According to r²SCAN, Sn3Hf2Sc4C3 (C2/c) has a field gradient Vzz (Hf) of 9.36 ×10²¹ V/m², a field gradient's asymmetry (Hf) of 0.07, a quadrupole coupling size (Hf) of 763 MHz and a highest NQR line (Hf) of 163 MHz.